Computed values

| Crystal | Space group | System | Theory | Result |
|---|---|---|---|---|
| NiPd6Au2 | Fmmm | - | r²SCAN | formation energy from the elements -0.03 eV/atom |
| monoclinic PaBi2Cs2Te6 | C2/m | - | r2SCAN+rVV10 | formation energy from the elements -0.83 eV/atom |
| Mg2LaAg | F-43m | Au substituting for Mg (next to 4 Ag and 4 Mg), 1 in 16 | r²SCAN | density of states within about 0.4 eV of the Fermi energy 0.570 states/eV per atom |
| monoclinic Rh4Ni3Cr2 | C2/m | - | r²SCAN | mean atoms-in-molecules (AIM) basin volume for Cr 9.7 Å^3; mean atoms-in-molecules (AIM) basin volume for Ni 11.2 Å^3; mean atoms-in-molecules (AIM) basin volume for Rh 15.2 Å^3 |
| tetragonal Li2KCsTe2 | P4mm | - | PET-OMat-S (machine-learned potential) | formation energy from the elements -1.08 eV/atom |
| SnGeSi2 | P63mc | - | r²SCAN | mass per unit volume 4.25 g/cc; energy above the convex hull of competing phases 109 meV atom⁻¹; cohesive energy 4.01 eV/atom |
| orthorhombic W3NbTe6Se2 | Pmm2 | - | r2SCAN+rVV10 | DOS at the Fermi level 0.30 per eV per atom |
| B19 MoRh | Pmma | - | r²SCAN | pressure coefficient of the highest-frequency mode 2.2 cm-1/GPa; γi of the highest-frequency mode 2.94; lowest Grüneisen parameter among modes from 50 cm-1 upward 1.34; bulk modulus B 286 GPa |